Computed values

At the r²SCAN level, Mg2HgTe3 in Fdd2 (temperature: 300) shows a lattice thermal conductivity in its best direction at 300 K by the Boltzmann equation in r2SCAN of 1.18 W/(m K), a mean lattice thermal conductivity with one isotope of each element at 300 K by the Boltzmann equation in r2SCAN of 1.09 W/(m K), a share of the heat-carrying phonons' scattering that is by four-phonon collisions at 300 K by the Boltzmann equation in r2SCAN of 22.8 %, a free path beyond which half of the heat is carried at 300 K by the Boltzmann equation in r2SCAN of 101.0 nm, a lattice thermal conductivity along a at 300 K by the Boltzmann equation in r2SCAN of 0.98 W/(m K) and a lattice thermal conductivity along b at 300 K by the Boltzmann equation in r2SCAN of 1.09 W/(m K).

According to r²SCAN, La2In3Al2 in C2/m has a width of hyperbolic range of 0.00 eV and a mean interband ε2 from 800 to 2500 nm of 38.

According to r²SCAN, LaNbGa in P4/nmm has a resistivity times mean free path along worst axis of 44.2 ×10⁻¹⁶ Ω m².

At the r2SCAN+U level, MnFeGaO4 in Imma (evaluated at temperature T = 600 K) shows a cubic forces at classical thermal displacements percent of harmonic of 23, a four phonon percent of heat carrying phonons scattering of 8 and a tunnelling percent of conductivity of 9.